Calculated properties

ScFePH (space group P4/nmm, No. 129)
functional: r²SCAN
EFG Vzz (P): 0.83 ×10²¹ V/m²
electric field gradient asymmetry η at the phosphorus nucleus: 0.00
EFG Vzz (H): -0.05 ×10²¹ V/m²
electric field gradient asymmetry η at the hydrogen nucleus: 0.00
magnitude of CQ(H): 0.0037 MHz
max. NQR freq. (H): 0.0028 MHz